First-principles data

Calculations on conduction electrons in GeSeS [P2₁/c, monoclinic] with HSE06+SOC yield a thermoelectric power at 600 K and a carrier density of 1e+18 cm⁻³ of -594 μV/K, a thermoelectric power at 600 K and a carrier density of 1e+19 cm⁻³ of -397 μV/K, a thermoelectric power at 600 K and a carrier density of 1e+20 cm⁻³ of -209 μV/K and a thermoelectric power at 600 K and a carrier density of 1e+21 cm⁻³ of -73 μV/K.
Calculations on holes in W3MoS8 [P-6m2] with HSE06+SOC yield a thermoelectric power at 600 K and a carrier density of 1e+18 cm⁻³ of 523 μV/K, a thermoelectric power at 600 K and a carrier density of 1e+19 cm⁻³ of 326 μV/K, a thermoelectric power at 600 K and a carrier density of 1e+20 cm⁻³ of 149 μV/K and a thermoelectric power at 600 K and a carrier density of 1e+21 cm⁻³ of 66 μV/K.
With HSE06+SOC, we obtain for hole-type charge carriers in Te₂SO₇ [Pmn2₁, orthorhombic] a thermoelectric power at 600 K and a carrier density of 1e+18 cm⁻³ of 690 μV/K, a thermoelectric power at 600 K and a carrier density of 1e+19 cm⁻³ of 492 μV/K, a thermoelectric power at 600 K and a carrier density of 1e+20 cm⁻³ of 295 μV/K and a thermoelectric power at 600 K and a carrier density of 1e+21 cm⁻³ of 109 μV/K.
With r2SCAN+SOC, we obtain for hole-type charge carriers in SrTiV₂O₈ [C2/m, monoclinic] a thermoelectric power at 600 K and a carrier density of 1e+18 cm⁻³ of 723 μV/K, a thermoelectric power at 600 K and a carrier density of 1e+19 cm⁻³ of 525 μV/K, a thermoelectric power at 600 K and a carrier density of 1e+20 cm⁻³ of 328 μV/K and a thermoelectric power at 600 K and a carrier density of 1e+21 cm⁻³ of 146 μV/K.
Calculations on hole-type charge carriers in CaGaTaO₅ [C2/c, monoclinic] with HSE06+SOC yield a thermoelectric power at 600 K and a carrier density of 1e+18 cm⁻³ of 773 μV/K, a thermoelectric power at 600 K and a carrier density of 1e+19 cm⁻³ of 575 μV/K, a thermoelectric power at 600 K and a carrier density of 1e+20 cm⁻³ of 377 μV/K and a thermoelectric power at 600 K and a carrier density of 1e+21 cm⁻³ of 184 μV/K.
With r2SCAN+SOC, we obtain for holes in MgBe2P2 [P-3m1] (remark: The undoped crystal's own electrons and holes change the coefficient by 10 μV/K or more up to 10¹⁸ per cm³ at 900 K, and the second set's often at heavier doping and lower temperature too. Those values hang on the gap, and on giving electrons and holes the same relaxation time. r2SCAN usually makes a gap too narrow. HSE06 gives these bands a gap of 1.26 eV) a thermoelectric power at 600 K and a carrier density of 1e+18 cm⁻³ of 598 μV/K, a thermoelectric power at 600 K and a carrier density of 1e+19 cm⁻³ of 401 μV/K, a thermoelectric power at 600 K and a carrier density of 1e+20 cm⁻³ of 212 μV/K and a thermoelectric power at 600 K and a carrier density of 1e+21 cm⁻³ of 74 μV/K.
Calculations on electrons in K2MgF4 [I4/mmm] with HSE06+SOC yield a thermoelectric power at 600 K and a carrier density of 1e+18 cm⁻³ of -509 μV/K, a thermoelectric power at 600 K and a carrier density of 1e+19 cm⁻³ of -313 μV/K and a thermoelectric power at 600 K and a carrier density of 1e+20 cm⁻³ of -136 μV/K.
Calculations on conduction electrons in SrLaAlO₄ [I4mm, tetragonal] with r2SCAN+SOC yield a thermoelectric power at 600 K and a carrier density of 1e+18 cm⁻³ of -538 μV/K, a thermoelectric power at 600 K and a carrier density of 1e+19 cm⁻³ of -341 μV/K, a thermoelectric power at 600 K and a carrier density of 1e+20 cm⁻³ of -159 μV/K and a thermoelectric power at 600 K and a carrier density of 1e+21 cm⁻³ of -46 μV/K.
With HSE06+SOC, we obtain for electrons in ZrTe3 [P21/m] a thermoelectric power at 600 K and a carrier density of 1e+18 cm⁻³ of -40 μV/K, a thermoelectric power at 600 K and a carrier density of 1e+19 cm⁻³ of -40 μV/K, a thermoelectric power at 600 K and a carrier density of 1e+20 cm⁻³ of -38 μV/K and a thermoelectric power at 600 K and a carrier density of 1e+21 cm⁻³ of -21 μV/K.
Calculations on hole-type charge carriers in Ba₂AlH₇ [C2/c, monoclinic] with r2SCAN+SOC yield a thermoelectric power at 600 K and a carrier density of 1e+18 cm⁻³ of 733 μV/K, a thermoelectric power at 600 K and a carrier density of 1e+19 cm⁻³ of 535 μV/K, a thermoelectric power at 600 K and a carrier density of 1e+20 cm⁻³ of 337 μV/K and a thermoelectric power at 600 K and a carrier density of 1e+21 cm⁻³ of 145 μV/K.
With HSE06+SOC, we obtain for hole-type charge carriers in RhIn₃ [P4₂/mnm, tetragonal] a thermoelectric power at 600 K and a carrier density of 1e+18 cm⁻³ of -4 μV/K, a thermoelectric power at 600 K and a carrier density of 1e+19 cm⁻³ of -4 μV/K, a thermoelectric power at 600 K and a carrier density of 1e+20 cm⁻³ of -5 μV/K and a thermoelectric power at 600 K and a carrier density of 1e+21 cm⁻³ of -11 μV/K.
With HSE06+SOC, we obtain for electrons in Al(SO4)(OH) [C2/c] a thermoelectric power at 600 K and a carrier density of 1e+18 cm⁻³ of -490 μV/K, a thermoelectric power at 600 K and a carrier density of 1e+19 cm⁻³ of -294 μV/K and a thermoelectric power at 600 K and a carrier density of 1e+20 cm⁻³ of -121 μV/K.
With HSE06+SOC, we obtain for conduction electrons in Ba₂CaC₆O₆N₆ [R3̄, rhombohedral] a thermoelectric power at 600 K and a carrier density of 1e+18 cm⁻³ of -796 μV/K, a thermoelectric power at 600 K and a carrier density of 1e+19 cm⁻³ of -597 μV/K, a thermoelectric power at 600 K and a carrier density of 1e+20 cm⁻³ of -399 μV/K and a thermoelectric power at 600 K and a carrier density of 1e+21 cm⁻³ of -202 μV/K.
Calculations on holes in La2GeWO8 [I-4] with r2SCAN+SOC (remark: The holes are so heavy that they may hop rather than move in bands, which the calculation assumes) yield a thermoelectric power at 600 K and a carrier density of 1e+18 cm⁻³ of 837 μV/K, a thermoelectric power at 600 K and a carrier density of 1e+19 cm⁻³ of 638 μV/K, a thermoelectric power at 600 K and a carrier density of 1e+20 cm⁻³ of 440 μV/K and a thermoelectric power at 600 K and a carrier density of 1e+21 cm⁻³ of 242 μV/K.
With HSE06+SOC, we obtain for electrons in Na4BeAlSi4O12Cl [I-4] a thermoelectric power at 600 K and a carrier density of 1e+18 cm⁻³ of -496 μV/K, a thermoelectric power at 600 K and a carrier density of 1e+19 cm⁻³ of -301 μV/K and a thermoelectric power at 600 K and a carrier density of 1e+20 cm⁻³ of -126 μV/K.
Calculations on conduction electrons in La₃TaO₇ [Cmmm, orthorhombic] with HSE06+SOC yield a thermoelectric power at 600 K and a carrier density of 1e+18 cm⁻³ of -666 μV/K, a thermoelectric power at 600 K and a carrier density of 1e+19 cm⁻³ of -468 μV/K, a thermoelectric power at 600 K and a carrier density of 1e+20 cm⁻³ of -272 μV/K and a thermoelectric power at 600 K and a carrier density of 1e+21 cm⁻³ of -94 μV/K.